Computed values

When a Cl interstitial (Cl_i) in LiCl·H2O (Cmcm) is calculated with DD-RSH-CAM, the (+1/0) defect level above the top of the valence band is 3.46 eV, the donor ionization energy (+1/0) is 5.78 eV, the acceptor ionization energy (0/-1) is 4.06 eV and the (0/-1) defect level below the bottom of the conduction band is 5.18 eV. We ran a model fitted to full electron-phonon transport (PBEsol, on bands fitted to HSE06's) on wolframite-type MgWO4 (P2/c) (carriers: holes) and found that its peak directionally averaged thermoelectric power factor for holes, predicted by a model fit to full matrix elements is 5.8 μW/(cm K²). When intermetallic HfZr2Ga (P4/mmm) is calculated with DFT-r2SCAN, the free-carrier plasma energy without interband screening is 4.05 eV, the minimum unscreened plasma energy over polarizations is 3.88 eV, the energy of the lowest plasmon mode is 16.62 eV, the plasmonic quality factor −ε1/ε2 at 633 nm is 0.15, the opaque-surface solar absorptance α_sol is 38 % and the visible light transmittance of a 10 nm film is 20 %. When a (100)-oriented surface of gadolinium uranium sulfide (Gd2US5) (Pnma) (outermost layer half a layer of S, subsurface U, from the bulk band edges) is calculated with DFT-r2SCAN, the surface electron affinity χ is 3.70 eV. We ran r²SCAN+rVV10 on potassium magnesium phosphide (KMgP) (P4/nmm) and found that its magnetic moment is 0.00 μ_B/atom. When a Ge–Pt defect pair (Ge_Si–Pt_Si) in diamond cubic Si is calculated with DFT-HSE06, the magnetic moment (q = +2) is 0 μB and the magnetic moment (q = +1) is 1 μB. When tetragonal double perovskite Sr2CdWO6 (I4/m) is calculated with DFT-r2SCAN, the computed min. direct gap is 3.57 eV and the computed band gap including spin-orbit coupling is 3.49 eV. When hafnium iridium bismuth antimonide (Hf2Ir2BiSb) (P-4m2) is calculated with DFT-r2SCAN, the wavenumber of the lowest-lying optical phonon at the Brillouin zone centre (negative if imaginary) is 93.13 1/cm.